Simulation summary

When Cd3SSe2 (Cc) is calculated with HSE06, the volume of the unit cell (Z = 4) is 666.5 Å³.
When HfAu (P4/nmm) is calculated with r²SCAN+rVV10, the volume of the unit cell (4 atoms) is 76.12 Å³ and the volume per atom is 19.03 Å³.
When KB6 (Pm-3m) is calculated with BEEF-vdW, the volume of the unit cell is 75.60 Å³ and the number of atoms in the cell is 7.
When Ga2Te3 (Fddd) is calculated with PET-OMat-S (machine-learned potential), the volume of the unit cell (Z = 16) is 2395 Å³.
We ran r2SCAN on Pb4Sn2S2TeSe3 (C2) and found that its volume of the unit cell is 696.3 Å³ and its number of atoms in the cell is 24.
We ran SCAN on YGa2AlN4 (Pm) and found that its volume of the unit cell is 100.8 Å³ and its number of atoms in the cell is 8.
We ran rev-vdW-DF2 on KSnSb (P63mc) and found that its volume of the unit cell (6 atoms) is 225.5 Å³ and its volume per atom is 37.58 Å³.
We ran r2SCAN on LaNi4Cu (P-6m2) and found that its volume of the unit cell is 85.30 Å³, its number of formula units Z is 1 and its volume per atom is 14.22 Å³.
When Cu5AlSi2 (Pbam) is calculated with r2SCAN, the volume of the unit cell (16 atoms) is 194.9 Å³.
When KIrS2 (R3m) is calculated with LDA, the volume of the unit cell (hexagonal axes) is 228.5 Å³ and the number of formula units Z is 3.
When MnB4 (Pnnm) is calculated with PET-OMat-S (machine-learned potential), the volume of the unit cell is 71.81 Å³, the number of atoms in the cell is 10 and the volume per atom is 7.181 Å³.
We ran r2SCAN on MgAuSb (F-43m) and found that its volume of the unit cell (12 atoms) is 271.8 Å³.
When Mo2PtRh (P4/mmm) is calculated with optB88-vdW, the volume of the unit cell is 60.31 Å³ and the number of atoms in the cell is 4.
We ran r2SCAN on Sr2CrTaO6 (I4/m) (remark: not the ground state) and found that its volume of the unit cell is 246.3 Å³ and its number of formula units Z is 2.
We ran PBEsol on GaAlAsSb (Pmc21) and found that its volume of the unit cell is 206.0 Å³ and its number of formula units Z is 2.
We ran r2SCAN on YMg2Si2 (I4/mmm) and found that its volume of the unit cell is 201.2 Å³ and its number of atoms in the cell is 10.
When L12 TiPt3 (Pm-3m) is calculated with LDA, the volume of the unit cell (4 atoms) is 58.44 Å³.
When CaMg2Sb2 (P-3m1) is calculated with MACE-MPA-0 (machine-learned potential), the volume of the unit cell (Z = 1) is 144.7 Å³.
When La2Ti4O11 (C2/m) is calculated with r2SCAN, the volume of the unit cell is 420.6 Å³ and the number of atoms in the cell is 34.
We ran LDA on CuSe2 (Pnnm) and found that its volume of the unit cell is 111.7 Å³ and its number of atoms in the cell is 6.
We ran PBEsol on CsRb3AuI2Cl (Pm) and found that its volume of the unit cell is 355.5 Å³, its number of atoms in the cell is 8 and its volume per atom is 44.43 Å³.
We ran PBE+U on Gd2Ni7AlP3 (I-4m2) and found that its volume of the unit cell (Z = 2) is 364.8 Å³.
We ran TPSS on RbGeI3 (Pm-3m) and found that its volume of the unit cell (Z = 1) is 206.8 Å³.
We ran HSE06 on Ti3Sn (Pm-3m) and found that its volume of the unit cell (4 atoms) is 71.26 Å³ and its volume per atom is 17.81 Å³.
When InGaSbAs (P3m1) is calculated with PBEsol, the volume of the unit cell is 341.4 Å³, the number of atoms in the cell is 12 and the volume per atom is 28.45 Å³.
When GaAl7As8 (C2/m) is calculated with GFN1-xTB (tight binding) (remark: doubtful: it relaxed to a cell whose proportions differ from the given one's by over 8%), the volume of the unit cell (32 atoms) is 546.7 Å³.
When Zn8S3Se5 (R3m) is calculated with HSE06, the volume of the unit cell (hexagonal axes) is 1053 Å³, the number of atoms in the cell is 48 and the volume per atom is 21.93 Å³.
We ran HSE06+D3 on SmRhS3 (Pnma) and found that its volume of the unit cell (Z = 4) is 351.6 Å³ and its volume per atom is 17.58 Å³.
When TiNb2C3 (C2/m) is calculated with r2SCAN, the volume of the unit cell is 261.6 Å³ and the number of formula units Z is 4.
We ran PBEsol on Nb2AuC (R-3m) and found that its volume of the unit cell (hexagonal axes) is 176.0 Å³, its number of formula units Z is 3 and its volume per atom is 14.67 Å³.
When Ti5S4 (I4/m) is calculated with vdW-DF3-opt1, the volume of the unit cell (Z = 2) is 288.4 Å³ and the volume per atom is 16.02 Å³.
When pyrite-type OsS2 (Pa-3) is calculated with PBEsol, the volume of the unit cell is 176.4 Å³ and the number of atoms in the cell is 12.